| Crystal | Symmetry | Theory | Result |
|---|---|---|---|
| Cs₃AtCl₂ | P3̄m1 | r²SCAN+rVV10 | unit cell volume 280.7 Å³; number of formula units Z 1 |
| Co₃InPbS₂ | R3̄m | PBEsol | cell volume V (hexagonal axes, 21 atoms) 327.1 Å³; volume per atom 15.57 Å³ |
| CuZnS2O8 | C2/m | HSE06 | volume of the unit cell (24 atoms) 273.4 Å³ |
| CuGaOS | P2₁/c | PBEsol | cell volume V 266.4 Å³; number of formula units Z 4 |